Simulation summary

Q: What does a thermal average over PBEsol's bands (fitted to HSE06's, with spin-orbit coupling) give for Al2GeSe (space group I-42d)?
A: The holes' conductivity mass on HSE06's bands is 0.637 mₑ.